DFT results

CoCO3 (R-3c) by HSE06+D3 (remark: D3 may have made this false) -> local spin moment on Co 2.65 Bohr magnetons
Ru2WAl (Fm-3m) by r²SCAN -> colour parameter L* 78, a* (CIELAB colour) -1, b* value -5, CIELAB chroma C* 6
orthorhombic Sr5(BO3)3Cl (C222_1) by r²SCAN -> ion-clamped dielectric constant 2.93, ionic dielectric constant 6.62, RI 1.71, Δn 0.023, sub-gap reflectivity R 0.069, electronic polarizability α_e 24.7 Å³ per formula unit
amorphous Bi0.68Ga0.22Pb0.1Ox by r2SCAN+rVV10 (remark: a learned potential made the glass; this method failed its lab check; its conductivities tend to be low) -> 100 K thermal conductivity by the Allen-Feldman (AF) method 0.253 W/m-K, 150 K thermal conductivity by the Allen-Feldman (AF) method 0.324 W/m-K, 200 K thermal conductivity by the Allen-Feldman (AF) method 0.374 W/m-K, 250 K thermal conductivity by the Allen-Feldman (AF) method 0.409 W/m-K, 400 K thermal conductivity by the Allen-Feldman (AF) method 0.462 W/m-K, 500 K thermal conductivity by the Allen-Feldman (AF) method 0.477 W/m-K
CoAg (R-3m), spins ferromagnetic by DFT-LDA (remark: doubtful: it includes the strain energy of another functional's geometry) -> formation enthalpy 0.48 eV per atom
orthorhombic Si2CN4(100) covered by A15 Cr3Si(100) by r2SCAN+rVV10 (remark: this method failed a lab check: work of separation) -> work of separation (WoS) 2.06 J m⁻²
monoclinic Ca4GeN4 (P2_1/c), (001) surface plane, terminated by Ca over N, from the bulk band edges by r²SCAN -> surface ionisation energy 2.27 eV
orthorhombic CaY2O4 (Cmcm), substitutional lanthanum impurity at the calcium site (La_Ca), in the growth regime where the defect forms most readily by r2SCAN with HSE06 band edges (remark: further charges may be stable) -> ΔH_f (E_F = E_VBM + E_g/2) -2.39 eV